DFT results

compound, symmetry, theory, result
orthorhombic NbRh₂Hg, Fmmm, r2SCAN, lattice constant a 5.864 Å; lattice constant b 5.866 Å; lattice constant c 7.412 Å; density 13.01 g/cm³; mean distance to the nearest neighbour 2.781 Å; mean distance from Hg to its 12 nearest neighbours 2.831 Å
cubic Co₇Cu, Fm3̄m, r2SCAN, lattice constant a 7.038 Å; density 9.071 g/cm³; mean distance to the nearest neighbour 2.488 Å